DFT results

r²SCAN+rVV10 run on TiLiRb2Sb2 (Ibam) finished: ⟨V_Bader⟩(Rb) = 31.4 Å^3, ⟨V_Bader⟩(Li) = 4.3 Å^3, ⟨V_Bader⟩(Ti) = 14.7 Å^3, ⟨V_Bader⟩(Sb) = 55.8 Å^3
r2SCAN meta-GGA run on AgSc4 (I4/mmm) finished: principal EFG component V_zz at the Ag site = -2.69 ×10²¹ V/m², quadrupole asymmetry parameter for silver = 0.00
r2SCAN meta-GGA run on Rh6Sn4B (P63/mmc), (10-10) surface, ending in Rh2Sn3 over 4 Rh finished: vacuum work function = 4.35 eV
r2SCAN meta-GGA run on α-P3N5 (C2/c), at 600 K finished: frequency below which phonons contribute 50% of κ_L in 100 nm grains = 224 cm⁻¹, frequency below which phonons contribute 90% of κ_L in 100 nm grains = 663 cm⁻¹
PET-OMAD-S (machine-learned potential) run on Ru7Ga3 (C2/m) finished: formation energy = -0.01 eV atom⁻¹
WC run on ordered Ga0.5Al0.5N (P4/mmm), 12 GPa finished: lowest optical phonon frequency at Γ (imaginary shown as negative) = 244.0 cm⁻¹
r²SCAN+rVV10 run on P63/mmc Zr3Al3C5(0001) on P4/nmm PrOI(001) finished: shortest nearest-neighbour distance across the interface = 3.03 angstrom, interface dipole = -0.36 eV
r²SCAN+rVV10 with HSE06 band edges run on α-SnSe (Pnma), interstitial Se, in the growth that favours it most (remark: further charges may be stable) finished: defect formation energy at mid-gap = 2.13 eV
r²SCAN with the coupling to phonons run on Zr2Mo2C3 (C2/m), spin-orbit: if heavy finished: r2SCAN electronic specific heat coefficient γ, including any spin-orbit correction = 10.27 mJ/(mol K²)
r2SCAN meta-GGA run on Ca6MgNi (R-3m) finished: worst-axis ρ_0λ = 28.3 ×10⁻¹⁶ Ω m²
r2SCAN meta-GGA run on La2PdPt3Al2 (P3m1) finished: worst-axis ρ_0λ = 20.6 ×10⁻¹⁶ Ω m²
r²SCAN+D3(BJ) run on ordered In0.5Ga0.5S0.25Te0.75 (P3m1) finished: formation energy = -0.48 eV atom⁻¹
r²SCAN+U run on V3GaO8 (Cm) finished: V/N = 11.4 A^3/atom
r2SCAN meta-GGA run on Ir5Sc6Ge (Immm) finished: N_3d(E_F) of Sc in states/(eV·Sc atom) = 0.12, N_5d(E_F) of Ir in states/(eV·Ir atom) = 0.32, N_4s(E_F) of Ge in states/(eV·Ge atom) = 0.087, N_4p(E_F) of Ge in states/(eV·Ge atom) = 0.26
r²SCAN+rVV10 run on Sr3Ba3As4P2 (P-62m) finished: ratio of bulk modulus to shear modulus = 1.95, compressional wave velocity = 4.00 km s⁻¹, transverse acoustic velocity = 2.21 km s⁻¹, average sound velocity = 2.46 km s⁻¹, Debye temperature θ_D = 230 K, amorphous limit of the lattice thermal conductivity = 0.46 W/(m K)
r2SCAN meta-GGA run on Os2Fr3O8 (R-3m) finished: saturation magnetisation μ_0M_s = 0.12 T, spin polarization P at the Fermi energy = 100 %
r²SCAN+U run on BaCo2P2O8 (R-3) finished: ratio of bulk modulus to shear modulus = 1.64, compressional wave velocity = 5.54 km s⁻¹, transverse acoustic velocity = 3.21 km s⁻¹, average sound velocity = 3.56 km s⁻¹, Debye temperature θ_D = 460 K, amorphous limit of the lattice thermal conductivity = 1.3 W/(m K)
r²SCAN+rVV10 run on Be2HgRb2Br6 (P-1) finished: Bader partial charge averaged over Rb sites = 0.86 e, Bader partial charge averaged over Hg sites = -0.01 e, Bader partial charge averaged over Be sites = 1.69 e, Bader partial charge averaged over Br sites = -0.85 e
DFT-LDA run on Al2Mo3NbC2 (P3m1), neutral vacancy on the C sublattice (next to 6 Mo), supercell size: 32 atoms, reference: pure elements (remark: doubtful: it includes the strain energy of another functional's geometry) finished: formation enthalpy = 0.65 eV
r2SCAN meta-GGA run on α-cupric pyrophosphate, T/K = 300 finished: constant-volume volumetric heat capacity ρc_v = 2.45 MJ/(m³ K)
r²SCAN+rVV10 with HSE06 band edges run on AlAuTe2 (Ibam), substitutional Pm on the Au site (remark: further charges may be stable) finished: emission linewidth at 300 K for hole capture by the +1 charge state = 0.36 eV
r2SCAN meta-GGA run on SnPd2Sr2 (C2/c) finished: DOS(E_F) = 0.64 per eV per atom
revM11 run on MgBe3Po4 (P-43m) finished: calculated energy gap = 5.83 eV
r2SCAN meta-GGA run on Al2ZnCu (R-3m) finished: spectral width of the hyperbolic regime = 0.00 eV, mean ε2 over 800–2500 nm (interband only, no Drude term) = 62